First-principles data

LiSrAs (No. 194) by r²SCAN+rVV10 -> static dielectric constant 19.6
LiAlO2 (No. 129) by r²SCAN+rVV10 -> static dielectric constant 6.5
antifluorite Li2O, (111)-plane biaxial strain: -0.8% by DFT (PBEsol) -> static dielectric constant 7.1; vs expt.: unstrained Li2O (Fm-3m): static permittivity 8.1 (single crystal, 298 K)
Mg2SnSiN4 (No. 82) by DFT (PBE) -> static dielectric constant 9.7
β-NaS (P63/mmc) by DFT (PBEsol) (remark: doubtful) -> static dielectric constant 7.8
Ag3Pb2Mg2F11 (No. 2) by r2SCAN meta-GGA -> static dielectric constant 24.2
SrHgO2 (No. 166) by r2SCAN meta-GGA -> static dielectric constant 6.9
zinc-blende AlP by DFT-LDA -> static dielectric constant 10.5; vs expt.: static permittivity 9.8 (300 K)